Computed values

Within r²SCAN+rVV10, ZnDyCsSe3 (Cmcm) is found to have a cell volume V of 707.3 Å³, a number of atoms in the cell of 24 and a volume per atom of 29.47 Å³.